Ba₂BiCa₂PS (I4mm) by SOGGA (remark: doubtful: the gap is so narrow that the bands may be inverted) => harmonic average of the effective mass of holes over crystal directions 0.173 m₀
BBe₂SiZr₂ (P6̄2m) by r2SCAN => enthalpy of formation -0.70 eV/atom
GaIn₃La₄ (R3̄m) by PBEsol => bulk modulus B_0 55 GPa
C₆H₁₆B₂Cl₄N₂ (P1̄), (001) in-plane biaxial strain of +4.5% by r2SCAN+D3(BJ) (remark: doubtful) => harmonic average of the effective mass of holes over crystal directions 4.685 m₀
amorphous Si57Y43 oxynitride with 29% N by a learned potential => ρ 3.882 g/cc, atomic number density ρ_0 76.438 atoms/nm³, coordination number averaged over all cations 5.120
glassy O₀.₆₆₆₇Si₀.₃₃₃₃, O vacancy by HSE06 (remark: this method missed its lab check; a learned potential made the glass; HSE06 spreads holes too much in silica) => trap level σ over sites (vertical transition +2 → +1, energies from E_v) 0.45 eV, trap level σ over sites (vertical transition +1 → 0, energies from E_v) 1.42 eV, trap level σ over sites (vertical transition -1 → 0, energies from E_v) 0.80 eV, trap level σ over sites (vertical transition -2 → -1, energies from E_v) 0.82 eV
SSe₃Si₂ (Cm), S vacancy by DD-RSH-CAM => (0/−) defect level above the top of the valence band 3.33 eV, (0/−) defect level below the bottom of the conduction band 0.33 eV
Be₂CuGaSe₄ (I4̄) by r2SCAN => atomic volume 19.3 Å³ per atom